Simulation summary

We ran r²SCAN on Ca2MnGeO6 [P21/c] and found that its mean atomic volume is 10 Å3/atom.
When the Ir2Ni(110) surface [Immm] (13.0 Å film) is calculated with HISS, the work function is 5.3 eV.
We ran r2SCAN+rVV10 shifted to the HSE06 gap on RbH2ICl8 [P-1] and found that its energy at which direct absorption first reaches 1 per micrometre is 3.22 eV, its computed excess of the optical onset over the energy gap is 0.01 eV, its energy at which direct absorption first reaches 10 per micrometre is 3.25 eV, its direct absorption coefficient at 589 nm is 0.00 per μm and its limiting efficiency of a 0.5-micrometre-thick solar cell based on the direct absorption spectrum is 2.7 %.
When an As-on-Te substitution in BiSiTe3 [P-31m] (in the growth that favours it most) is calculated with r2SCAN+rVV10 with HSE06 band edges, the ΔEf(q = 0) with the Fermi energy at the VBM is 0.88 eV and the ΔEf(q = -1) with the Fermi energy at the VBM is 0.90 eV.
When Rh6In2Sn3B2 [P-62m] is calculated with r²SCAN, the 4d-projected local density of states at the Fermi level per eV per rhodium atom is 0.32, the 5s-projected local density of states at the Fermi level per eV per indium atom is 0.024, the 5p-projected local density of states at the Fermi level per eV per indium atom is 0.21, the 5s-projected local density of states at the Fermi level per eV per tin atom is 0.046, the 5p-projected local density of states at the Fermi level per eV per tin atom is 0.23 and the 2p-projected local density of states at the Fermi level per eV per boron atom is 0.15.
We ran r2SCAN+rVV10 on amorphous germanium-silicon-selenium (46 at.% Ge, 17 at.% Si and 37 at.% Se) (remark: a learned potential made the glass; its conductivities tend to be high) and found that its glass-limit thermal conductivity at room temperature from Cahill's formula is 0.47 W m⁻¹ K⁻¹, its κ_min (Cahill-Pohl, high-T limit) is 0.49 W m⁻¹ K⁻¹, its speed of sound (longitudinal) is 3.54 km s⁻¹ and its shear sound velocity is 2.04 km s⁻¹.
We ran r²SCAN on Sn7GeO16 [Immm] (at 600 K) and found that its phonon frequency below which 50% of the heat is carried is 88 1/cm and its phonon frequency below which 90% of the heat is carried is 207 1/cm.
We ran r²SCAN on NbO2 [P-1] (at 600 K) and found that its upper cut-off frequency enclosing 50% of the integrated spectral thermal conductivity κ(ω) for 100 nm grains is 86 1/cm and its upper cut-off frequency enclosing 90% of the integrated spectral thermal conductivity κ(ω) for 100 nm grains is 236 1/cm.
We ran r2SCAN+rVV10 on La6As2Te3S [C2/m] and found that its stiffness matrix element C11 is 154 GPa, its stiffness matrix element C12 is 21.0 GPa, its stiffness matrix element C13 is 28.2 GPa, its stiffness matrix element C22 is 115 GPa, its stiffness matrix element C23 is 65.7 GPa and its stiffness matrix element C33 is 107 GPa.
We ran r2SCAN + spin-orbit coupling on Ca3Al2P4 [C2/c] and found that its ratio of electrical conductivity to relaxation time along the highest-conductivity axis at 900 K without doping is 0.00056 ×10¹⁸ per Ω m s, its undoped σ/τ along the second-best conducting axis at 900 K is 0.00025 ×10¹⁸ per Ω m s and its relaxation-time-normalized conductivity at 900 K (undoped, third-highest principal value) is 0.00020 ×10¹⁸ per Ω m s.
We ran r2SCAN+rVV10 shifted to the HSE06 gap on CsKPtSe2 [Imm2] and found that its computed excess of the optical onset over the energy gap is 0.69 eV, its energy at which direct absorption first reaches 10 per micrometre is 3.17 eV, its direct absorption coefficient at 589 nm is 0.00 per μm and its limiting efficiency of a 0.5-micrometre-thick solar cell based on the direct absorption spectrum is 6.1 %.
When VMo2Cr [P4/nmm] is calculated with r²SCAN, the mass per unit volume is 8.46 g/cc, the E_hull (compound itself excluded from the hull) is 17 meV per atom, the cohesive energy (E_coh) is 4.94 eV per atom and the D(EF) is 0.41 per eV per atom.
We ran r²SCAN on CaPtSi [P2_13] and found that its mean atomic volume is 21 Å3/atom.
When MgCd4Se5 [I-4] is calculated with Boltzmann equation in r2SCAN+rVV10, the Wigner coherence term as a fraction of the total lattice thermal conductivity at room temperature (r2SCAN, Boltzmann transport) is 2.55 %, the maximum-to-minimum directional phonon thermal conductivity ratio at room temperature from vdW-corrected r²SCAN is 1.19, the lattice thermal conductivity along the least conductive direction at room temperature (dispersion-corrected r2SCAN) is 3.78 W m⁻¹ K⁻¹, the mean relative phonon linewidth at room temperature (dispersion-corrected r2SCAN) is 2.1 % and the κl,avg (300 K, phonon BTE, r2SCAN) is 4.26 W m⁻¹ K⁻¹.
We ran r2SCAN+rVV10 on FrAuSiS3 [C2/m] and found that its splitting of the top two valence bands is 0.25 eV.
We ran r²SCAN on NaY(PO4)F [C2/m] (at 300 K) and found that its single-grain lattice thermal conductivity κl (a axis, 100 nm grain) is 1.9 W m⁻¹ K⁻¹, its lattice contribution to the thermal conductivity along b within one grain of size 100 nm is 1.5 W m⁻¹ K⁻¹ and its lattice thermal conductivity along the c axis within a single 100 nm grain is 1.8 W m⁻¹ K⁻¹.
We ran r2SCAN+U on an O self-interstitial in Ba4Sr2Gd2Co4O15 [Cc] and found that its change in cell volume induced by one extra oxygen atom is 7.8 Å³, its change in the cell's net magnetic moment due to a single oxygen interstitial is 0.00 μB and its unsigned volume change induced by one extra oxygen atom is 7.78 Å³.
When a neutral Pt vacancy in Ba2PtSi [R3m] (28-atom cell) is calculated with HSE, the electronic density of states near the Fermi level (within about 0.4 eV) is 0.596 states/eV per atom.
We ran r²SCAN on Nb4VMo [P-3m1] and found that its spectral width of the indefinite-permittivity range is 0.00 eV and its mean ε2 over 800–2500 nm (interband only, no Drude term) is 42.
When AgPSe3F6 [C2/m] is calculated with r2SCAN+rVV10 shifted to the HSE06 gap, the energy at which direct absorption first reaches 1 per micrometre is 3.10 eV, the computed excess of the optical onset over the energy gap is 0.25 eV, the energy at which direct absorption first reaches 10 per micrometre is 3.38 eV, the direct absorption coefficient at 589 nm is 0.00 per μm and the limiting efficiency of a 0.5-micrometre-thick solar cell based on the direct absorption spectrum is 3.6 %.
We ran r²SCAN on Sr8MgIn2 [Immm] and found that its volume dependence of the magnetic moment, ∂ln m/∂ln V is 2.05 and its bulk modulus −V(∂P/∂V) is 17.5 GPa.
When LaB3C3 [Pm-3n] is calculated with r²SCAN, the computed energy gap is 0.7 eV.
We ran r2SCAN+rVV10 on Ba2NdInS5 [Cmc2_1] and found that its main component Vzz of the EFG tensor at In is 11.5 ×10²¹ V/m², its electric field gradient asymmetry η at the indium nucleus is 0.74, its In quadrupolar coupling magnitude is 215 MHz and its frequency of the uppermost In NQR line is 34.2 MHz.
We ran GGA-PBEsol on Ga5Al2NAs6 [R3m] and found that its mean atomic volume is 21 Å3/atom.